Calculated properties

We ran DFT-r2SCAN on Ba2ZrSnO6 in Fm-3m (at 600 K) and found that its phonon frequency below which 50% of the heat is carried is 92 cm-1 and its phonon frequency below which 90% of the heat is carried is 302 cm-1.
When Al14Mg3O24 in Cm (T = 600 K) is calculated with DFT-r2SCAN, the phonon frequency below which 50% of the heat is carried is 96 cm-1 and the phonon frequency below which 90% of the heat is carried is 188 cm-1.
We ran DFT-r2SCAN on ordered In0.5Al0.5N in Pna2_1 (T = 600 K) and found that its phonon frequency below which 50% of the heat is carried is 67 cm-1 and its phonon frequency below which 90% of the heat is carried is 131 cm-1.
We ran r²SCAN+rVV10 on ZnKAs in P-6m2 (T = 300 K) and found that its phonon frequency below which 50% of the heat is carried is 67 cm-1 and its phonon frequency below which 90% of the heat is carried is 139 cm-1.
When VB4O7 in Cmcm (at 600 K) is calculated with r²SCAN+U, the phonon frequency below which 50% of the heat is carried is 123 cm-1 and the phonon frequency below which 90% of the heat is carried is 455 cm-1.
When ordered Ba0.25Sr0.75F2 in Pm-3m (T = 300 K) is calculated with DFT-r2SCAN, the phonon frequency below which 50% of the heat is carried is 55 cm-1 and the phonon frequency below which 90% of the heat is carried is 190 cm-1.
We ran DFT-r2SCAN on strontium germanate in P2_12_12_1 (T = 300 K) and found that its phonon frequency below which 50% of the heat is carried is 52 cm-1 and its phonon frequency below which 90% of the heat is carried is 340 cm-1.
When MnMg2SbO6 in P1 (T = 300 K) is calculated with r²SCAN+U, the phonon frequency below which 50% of the heat is carried is 83 cm-1 and the phonon frequency below which 90% of the heat is carried is 200 cm-1.
We ran DFT-r2SCAN on Na2Ca3Al2F14 in I213 (at 300 K) and found that its phonon frequency below which 50% of the heat is carried is 51 cm-1 and its phonon frequency below which 90% of the heat is carried is 264 cm-1.
We ran r²SCAN+rVV10 on chalcopyrite CdGeAs2 in I-42d (at 600 K) and found that its phonon frequency below which 50% of the heat is carried is 28 cm-1 and its phonon frequency below which 90% of the heat is carried is 99 cm-1.
We ran DFT-r2SCAN on thulium phosphate in I4_1/amd (T = 600 K) and found that its phonon frequency below which 50% of the heat is carried is 72 cm-1 and its phonon frequency below which 90% of the heat is carried is 177 cm-1.
When BiAl2Sb in I-42d (T = 300 K) is calculated with r²SCAN+rVV10, the phonon frequency below which 50% of the heat is carried is 36 cm-1 and the phonon frequency below which 90% of the heat is carried is 82 cm-1.
We ran r²SCAN+rVV10 on ZnSrSb in C2/m (T = 300 K) and found that its phonon frequency below which 50% of the heat is carried is 39 cm-1 and its phonon frequency below which 90% of the heat is carried is 95 cm-1.
When SrMgC2O6 in R-3 (T = 300 K) is calculated with DFT-r2SCAN, the phonon frequency below which 50% of the heat is carried is 62 cm-1 and the phonon frequency below which 90% of the heat is carried is 227 cm-1.
When Zn2Sn2Sb3P in C2 (at 600 K) is calculated with r²SCAN+rVV10, the phonon frequency below which 50% of the heat is carried is 35 cm-1 and the phonon frequency below which 90% of the heat is carried is 79 cm-1.
When CaRbAs in P4/nmm (T = 300 K) is calculated with r²SCAN+rVV10, the phonon frequency below which 50% of the heat is carried is 60 cm-1 and the phonon frequency below which 90% of the heat is carried is 199 cm-1.
When ZnSnF6 in R-3 (at 600 K) is calculated with DFT-r2SCAN, the phonon frequency below which 50% of the heat is carried is 60 cm-1 and the phonon frequency below which 90% of the heat is carried is 156 cm-1.
When CdEr2S4 in Fd-3m (T = 300 K) is calculated with DFT-r2SCAN, the phonon frequency below which 50% of the heat is carried is 27 cm-1 and the phonon frequency below which 90% of the heat is carried is 89 cm-1.
When samarium stannate in Fd-3m (T = 300 K) is calculated with DFT-r2SCAN, the phonon frequency below which 50% of the heat is carried is 51 cm-1 and the phonon frequency below which 90% of the heat is carried is 172 cm-1.
When AlZn2AgSe4 in I-42m (T = 300 K) is calculated with DFT-r2SCAN, the phonon frequency below which 50% of the heat is carried is 27 cm-1 and the phonon frequency below which 90% of the heat is carried is 89 cm-1.
We ran r²SCAN+U on chromium oxyhydroxide in Pmn2_1 (T = 600 K) and found that its phonon frequency below which 50% of the heat is carried is 141 cm-1 and its phonon frequency below which 90% of the heat is carried is 249 cm-1.
When GdLiCl4 in I4_1/a (T = 300 K) is calculated with DFT-r2SCAN, the phonon frequency below which 50% of the heat is carried is 31 cm-1 and the phonon frequency below which 90% of the heat is carried is 111 cm-1.
When ZnAg2SiS4 in Pc (T = 300 K) is calculated with DFT-r2SCAN, the phonon frequency below which 50% of the heat is carried is 24 cm-1 and the phonon frequency below which 90% of the heat is carried is 111 cm-1.
We ran DFT-r2SCAN on TmNiBi in F-43m (at 600 K) and found that its phonon frequency below which 50% of the heat is carried is 63 cm-1 and its phonon frequency below which 90% of the heat is carried is 116 cm-1.
When Ga2SiTe in I-42d (at 600 K) is calculated with r²SCAN+rVV10, the phonon frequency below which 50% of the heat is carried is 41 cm-1 and the phonon frequency below which 90% of the heat is carried is 102 cm-1.
When AgYCaTe2Se in Cmcm (T = 300 K) is calculated with r²SCAN+rVV10, the phonon frequency below which 50% of the heat is carried is 33 cm-1 and the phonon frequency below which 90% of the heat is carried is 106 cm-1.
When NaLa2TaO6 in P21/c (at 300 K) is calculated with DFT-r2SCAN, the phonon frequency below which 50% of the heat is carried is 43 cm-1 and the phonon frequency below which 90% of the heat is carried is 159 cm-1.
We ran r²SCAN+rVV10 on Ca3Te2S in P-3m1 (T = 600 K) and found that its phonon frequency below which 50% of the heat is carried is 51 cm-1 and its phonon frequency below which 90% of the heat is carried is 141 cm-1.
When calcium bismuthide in P-3m1 (T = 600 K) is calculated with r²SCAN+rVV10, the phonon frequency below which 50% of the heat is carried is 27 cm-1 and the phonon frequency below which 90% of the heat is carried is 69 cm-1.
When Ga3Rb in I-4m2 (T = 600 K) is calculated with DFT-r2SCAN, the phonon frequency below which 50% of the heat is carried is 35 cm-1 and the phonon frequency below which 90% of the heat is carried is 81 cm-1.
When L12 Ru3Nb (T = 300 K) is calculated with DFT-r2SCAN, the phonon frequency below which 50% of the heat is carried is 131 cm-1 and the phonon frequency below which 90% of the heat is carried is 170 cm-1.
We ran DFT-r2SCAN on pyrite-type SiN2 (T = 600 K) and found that its phonon frequency below which 50% of the heat is carried is 313 cm-1 and its phonon frequency below which 90% of the heat is carried is 601 cm-1.